Calculated properties

Within hybrid DFT (HSE06), C9H11Br2NO2 (P-1, no. 2) is found to have a theoretical band-gap energy of 4.08 eV.